DFT results

formula & symmetry & method & result \\
\hline
zinc-blende cadmium(II) telluride & - & GGA-PBEsol & volume of the conventional unit cell (Z = 4) 273.7 Å³; volume per atom 34.21 Å³ \\
LiSn3Cl7 & C222_1, no. 20 & r2SCAN+rVV10 & volume of the conventional unit cell 1221 Å³; number of formula units Z 4; volume per atom 27.75 Å³ \\